Calculated properties

At the r²SCAN+rVV10 level, C24H46Cl2P2Pd (P-1, No. 2) shows a volume of 8.2 Å³/atom. According to DFT (r2SCAN), Hf2PtAl3 (Cmmm, No. 65) has a lowest optical phonon at the zone centre (negative if imaginary) of 86.67 cm⁻¹.